Compound	Symmetry	Theory	Remark	Result
Au2SnSSe2	Cmc21	PET-MAD-S 1.6 (machine-learned potential)	doubtful: it relaxed to a cell whose proportions differ from the given one's by over 8%	conventional cell volume (Z = 4) 713.5 Å³; volume per atom 29.73 Å³
wolframite-type scandium orthotantalate	-	PBEsol	-	conventional cell volume (Z = 2) 138.5 Å³